| formula | symmetry | method | magnitude of the Pr spin magnetic moment with spin-orbit coupling, excluding 4f moments [Bohr magnetons] | total m$_{s}$ (with SOC, excl. 4f) [μB per formula unit] |
|---|---|---|---|---|
| orthorhombic PrMgSn | Pnma, #62 | r2SCAN meta-GGA | 0.27 | 0.69 |